Computed values

Q: What does r2SCAN give for Sc$_{6}$Al$_{2}$C (space group Fm$\bar{3}$m, cubic)?
A: The bulk elastic modulus is 78 GPa.

Task: estimate the HSEsol result for zinc metagermanate (space group Amm2, orthorhombic) (uniaxially strained by +1% along [010]).
Answer: theoretical band-gap energy 3.20 eV

Q: What does r2SCAN give for CaCdO$_{2}$ (space group P4/mmm, tetragonal)?
A: The E above hull is 2 meV/atom, the E$_{coh}$ is 4.46 eV/atom and the calculated density is 5.74 g/cm3.

Q: What does r²SCAN+rVV10 give for HfSnO$_{3}$ (space group R$\bar{3}$, rhombohedral) (calculated at 300 K)?
A: The median heat-carrier MFP is 160 nm, the thermal-conductivity-weighted median phonon group velocity is 2.8 km/s and the median phonon lifetime (heat-carrying modes) is 63 ps.